Calculated properties

crystal	space group	method	remark	result
WMoNiAl	F-43m	DFT-PBEsol	-	volume of the unit cell 223.7 Å³; number of formula units Z 4
Au3ZnSn3	R-3	r2SCAN+SOC	-	volume of the unit cell (hexagonal axes, 42 atoms) 954.5 Å³; volume per atom 22.73 Å³
Ti8SiGeC4S2	Imm2	DFT-PBEsol	-	volume of the unit cell 399.1 Å³; number of formula units Z 2
HfZr6RuN8	P2/m	DFT-PBEsol	-	volume of the unit cell (Z = 1) 183.5 Å³; volume per atom 11.47 Å³
CaInSn2	P4/mmm	DFT (r2SCAN)	-	volume of the unit cell (4 atoms) 105.3 Å³
Pt6Al8Si	R-3	DFT (r2SCAN)	-	volume of the unit cell (hexagonal axes, Z = 3) 711.7 Å³
orthorhombic elemental iodine	-	AM05	it relaxed far from the starting structure	volume of the unit cell 747.1 Å³; number of atoms in the cell 8
enargite-type copper(I) tetrathiophosphate	-	MS2	-	volume of the unit cell 273.6 Å³; number of atoms in the cell 16